When orthorhombic TaVGa (Imma) is calculated with HSE, the lowest ω_opt(Γ) (< 0 if imaginary) is 113.9 cm⁻¹.
When rhombohedral ordered Cs0.5Rb0.5AlBr4 (R-3) is calculated with r2SCAN+rVV10 shifted to the HSE06 gap, the threshold energy for direct absorption of 1 per micrometer is 5.92 eV, the theoretical optical absorption onset relative to E_g is 0.23 eV, the threshold energy for direct absorption of 10 per micrometer is 6.57 eV, the direct-transition absorption coefficient α(589 nm) is 0.00 per μm and the theoretical maximum power conversion efficiency of a 0.5 μm thick solar cell from direct absorption is 0.0 %.
We ran r2SCAN+rVV10 on Sr3CaP3 (P213) and found that its enthalpy of formation is -1.23 eV atom⁻¹.
When monoclinic ZnB3O4(OH)3 (P2_1/c) is calculated with r²SCAN, the elastic stiffness C44 is 41.1 GPa, the elastic stiffness C55 is 35.9 GPa, the elastic stiffness C66 is 36.1 GPa, the elastic stiffness C15 is -21.4 GPa, the elastic stiffness C25 is -10.9 GPa and the elastic stiffness C35 is -23.5 GPa.
When cubic Mg3Ag2Al (Fd-3m) is calculated with r²SCAN, the unscreened free-carrier plasma energy ħω_p is 3.29 eV, the lowest plasmon energy is 10.02 eV, the Q_LSP (−ε′/ε″) at 633 nm is 1.1, the fraction of incident sunlight absorbed by an opaque specimen is 24 %, the visible light transmittance of a 10 nm film is 17 % and the mean imaginary dielectric constant ε₂ due to interband transitions at wavelengths of 800 to 2500 nm is 77.
When orthorhombic stannous telluride (Pnma) is calculated with r2SCAN+rVV10 shifted to the HSE06 gap, the refractive index n_a at 589 nm is 5.33, the refractive index along the b axis at 589 nm is 6.05 and the refractive index n in the crystallographic c direction at λ = 589 nm is 5.83. In experiments on SnTe (Fm-3m), the refractive index is 6.5 (at 1000 nm, 298 K).
We ran DFT-LDA on tetragonal AgLa2Y (P4/mmm) and found that its theoretical band gap is 0.00 eV.
We ran r2SCAN with HSE06 band edges on substitutional chlorine on the sulfur site (Cl_S) in tetragonal BaAgSF (P4/nmm) (remark: further charges may be stable) and found that its (+1/−1) level relative to the valence band maximum is 2.06 eV and its (+1/−1) level's depth below the conduction band minimum is 0.46 eV.
We ran r²SCAN on rhombohedral CoNi2Pd (R3m) and found that its CIE L* is 88, its a* value is 0.00, its CIELAB b* is 2 and its CIE 1976 a,b chroma is 2.
We ran r²SCAN on hexagonal CaMgGe (P6_3mc) and found that its atomic volume is 23.3 A^3/atom.
We ran GGA-PBEsol on the (001) surface of Y8Si11 (Imm2) and found that its surface energy σ is 1.22 J m-2.
When tetragonal SrGa2B2N (I4/mmm) is calculated with GGA-PBEsol, the enthalpy of formation is -0.41 eV atom⁻¹.
When SrCdGeCl6 (P42nm) is calculated with r2SCAN+rVV10, the enthalpy of formation is -1.70 eV atom⁻¹.
When tetragonal ordered In0.25Ga0.25Al0.5P (P-42m) (+2.4% [001] uniaxial strain) is calculated with HSE, the atomic volume is 21.8 A^3/atom.
We ran r²SCAN on orthorhombic SrCaCuS3 (Cmcm) and found that its EFG V_zz (Sr) is -3.69 ×10²¹ V/m², its electric field gradient asymmetry η at the strontium nucleus is 0.71, its magnitude of the Sr quadrupole coupling constant is 27.2 MHz, its highest nuclear quadrupole resonance frequency of strontium is 4.34 MHz, its EFG V_zz (Ca) is 0.55 ×10²¹ V/m² and its electric field gradient asymmetry η at the calcium nucleus is 0.39.
When tetragonal CaPdPtGa2 (I-4m2) is calculated with PET-OMat-S (machine-learned potential), the enthalpy of formation is -0.76 eV atom⁻¹.
We ran r²SCAN on hexagonal SrCu6Sb4 (P-6) and found that its real part of the dielectric constant at a wavelength of 633 nm is -2.7 and its ε_2 at 633 nm is 19.
When trigonal Ti3CoNi2 (P-3m1) is calculated with r²SCAN, the N_3d(E_F) of Ti in states/(eV·Ti atom) is 1.19, the N_3d(E_F) of Co in states/(eV·Co atom) is 0.29 and the N_3d(E_F) of Ni in states/(eV·Ni atom) is 0.70.
When P-3m1 PdTe2(0001) on P-31m CaSb2O6(10-11) is calculated with r2SCAN+rVV10 (remark: this method failed a lab check: work of separation), the work of separation is 0.473 J m-2.
We ran r²SCAN on hexagonal InZr4N3 (P6_3/mmc) and found that its mean Bader basin volume V_Bader of In is 26.8 Å³, its mean Bader basin volume V_Bader of Zr is 13.3 Å³ and its mean Bader basin volume V_Bader of N is 12.6 Å³.
We ran r²SCAN on tetragonal Zr2NiRuBi2 (I-42d) and found that its powder d_eff is 140 pm/V, its max. d_SHG (all polarizations parallel) is 191 pm/V and its Miller's ratio is 0.022 pm/V.
We ran PET-OMat-S (machine-learned potential) on trigonal Cd5HgSTe5 (P3m1) and found that its enthalpy of formation is -0.42 eV atom⁻¹.
We ran r²SCAN on cubic MnFe2Ru (F-43m) and found that its largest sphere-integrated spin magnetic moment is 3.39 μ_B.
When cubic Sc2Pd6B (Fm-3m) is calculated with PET-MAD-S 1.6 (machine-learned potential), the Hill shear modulus is 41.87 GPa, the Young's modulus (Voigt–Reuss–Hill average) is 113.6 GPa, the elastic constant C11 is 198.9 GPa, the elastic constant C12 is 99.38 GPa, the elastic constant C44 is 37.31 GPa and the Poisson's ratio (Hill) is 0.357.
When LaAu2Zn6 (P4/mmm) is calculated with r²SCAN, the atomic volume is 17.9 A^3/atom.
We ran r²SCAN on monoclinic HfTaN (C2/m) and found that its unscreened free-carrier plasma energy ħω_p is 3.50 eV, its minimum principal-axis bare plasma energy ħω_p,min is 2.92 eV, its lowest plasmon energy is 20.17 eV, its fraction of incident sunlight absorbed by an opaque specimen is 45 %, its visible light transmittance of a 10 nm film is 25 % and its bandwidth of hyperbolic dispersion is 0.00 eV.
We ran GGA-PBEsol on monoclinic ordered Sc3Sb2Se0.5S0.5 (C2) and found that its atomic volume is 22.4 A^3/atom.
When trigonal NiCoTe3 (P-31m) is calculated with r2SCAN+rVV10, the enthalpy of formation is -0.18 eV atom⁻¹.
We ran r²SCAN on hexagonal CaCo5 (P6/mmm) (remark: doubtful: the cells may be in different spin or electronic states, so their differences needn't come from the stated change) and found that its density of states within about 0.2 eV of the Fermi energy is 1.011 states/eV per atom, its near-E_F spin polarization is -80.02 % and its largest single-site spin moment (m_max) is 1.838 μ_B.
When tetragonal BeGaAlSe4 (I-4) (+0.8% (001) biaxial strain) is calculated with B3LYP+SOC, the theoretical band gap is 2.70 eV.
We ran r²SCAN on orthorhombic LaY3In2 (Pmc2_1) and found that its In 5s orbital occupancy per atom is 1.2, its In 5s-band center vs. E_F (occupied states) is -5.55 eV, its In 5p orbital occupancy per atom is 2.5 and its In 5p-band center vs. E_F (occupied states) is -1.50 eV.
We ran HSE on tetragonal Ru8Si (I4/mmm) (-1.2% [110] uniaxial strain) and found that its atomic volume is 13.2 A^3/atom.